Calculated properties

crystal; space group; case; functional; result
PbGe9Si2; P3m1; -; HLE17; density of states within about 0.4 eV of the Fermi level 0.110 states/eV per atom
TiVGeN; P-3m1; -; r²SCAN; "plasma frequency 4.03 eV; rms Fermi velocity 3.63 ×10⁵ m/s; resistivity times mean free path 12.6 ×10⁻¹⁶ Ω m²; lowest plasma frequency 2.98 eV; highest plasma frequency 4.46 eV; resistivity times mean free path along best axis 10.3 ×10⁻¹⁶ Ω m²"
CaCoGa4; Pmma; -; r²SCAN; "elastic constant (C11) 143 GPa; elastic constant (C12) 63.5 GPa; elastic constant (C13) 42.6 GPa; elastic constant (C22) 141 GPa; elastic constant (C23) 51.8 GPa; elastic constant (C33) 125 GPa"
La2Ir2O7; Imma; (011) surface; r²SCAN; surface energy 1.2 J/m²